crystal  space group  functional  result
Er4Sb3  I-43d  r2SCAN+rVV10  unscreened plasma energy of free electrons 2.39 eV; lowest plasmon 15.75 eV; sunlight absorbed by an opaque piece 53 %; daylight through a 10 nm film 43 %; mean interband ε2 from 800 to 2500 nm 23
LaCo4P12  Im-3  r²SCAN  unscreened plasma energy of free electrons 2.51 eV; sunlight absorbed by an opaque piece 54 %; daylight through a 10 nm film 27 %; mean interband ε2 from 800 to 2500 nm 22
Co3Y2Si  P63/mmc  r²SCAN  unscreened plasma energy of free electrons 2.46 eV; least unscreened plasma energy over polarisations 2.14 eV; lowest plasmon 15.63 eV; plasmonic quality −ε1/ε2 at 633 nm 0.04; sunlight absorbed by an opaque piece 43 %; daylight through a 10 nm film 21 %
Ga8RhMg2  P4/mmm  r²SCAN  unscreened plasma energy of free electrons 6.80 eV; least unscreened plasma energy over polarisations 5.84 eV; lowest plasmon 14.16 eV; plasmonic quality −ε1/ε2 at 633 nm 0.78; sunlight absorbed by an opaque piece 21 %; daylight through a 10 nm film 11 %